{"formula": "BCl3 (boron trichloride)", "sg": "P63/m", "xc": "r2SCAN", "unit cell volume (Z = 2) [Å³]": 194.2, "volume per atom [Å³]": 24.28}
{"formula": "RbOCN", "sg": "P4mm", "xc": "r2SCAN", "cell volume V (4 atoms) [Å³]": 76.32}
{"formula": "Al2ZnSiO6", "sg": "C2/c", "xc": "r2SCAN", "conventional cell volume [Å³]": 581.2, "number of atoms in the cell": 40}
{"formula": "Sr2ZnO3", "sg": "C2/c", "xc": "r2SCAN", "volume of the unit cell (48 atoms) [Å³]": 724.3, "volume per atom [Å³]": 15.09}
{"formula": "AlB7N8", "sg": "Pmm2", "xc": "LDA", "cell volume V [Å³]": 151.0, "number of atoms in the cell": 16, "volume per atom [Å³]": 9.440}
{"formula": "CrCoAg2O4", "sg": "P-3m1", "xc": "r2SCAN+U", "unit-cell volume (Z = 1) [Å³]": 91.20}
{"formula": "double perovskite barium magnesium tungstate", "xc": "PBEsol", "unit cell volume (40 atoms) [Å³]": 526.0}
{"formula": "AlPtCa", "sg": "Pnma", "xc": "PBE", "volume of the unit cell [Å³]": 243.2, "number of atoms in the cell": 12}